compound, symmetry, functional, cell volume [Å³], number of atoms in the cell, volume per atom [Å³]
MgCd2S2Se, P3m1, DFT (LDA), 147.3, 6, 24.56